Calculated properties

r²SCAN+rVV10 run on Cs3Pr2TbTe6 [C2/m] finished: E(VB) − E(VB−1) = 0.00 eV
HSE06 run on Pt₄Al₃Ga [Im-3m] (remark: doubtful: the cell and its end members may not have kept one structure) finished: mixing enthalpy with respect to Pm-3m PtAl and Pm-3m PtGa = 4.930 meV/atom
r²SCAN+U run on Ba₃FeSbO₇ [I4mm] finished: theoretical density = 6.43 g cm⁻³, energy above the convex hull of competing phases = 2 meV/atom
HSE06 + SOC run on SbO₂F [Cc], free carriers (electrons) finished: highest power factor normalised by the relaxation time at 300 K = 2.8 ×10¹⁰ W/(m K² s), highest power factor normalised by the relaxation time at 600 K = 7.9 ×10¹⁰ W/(m K² s), highest power factor normalised by the relaxation time at 900 K = 14 ×10¹⁰ W/(m K² s)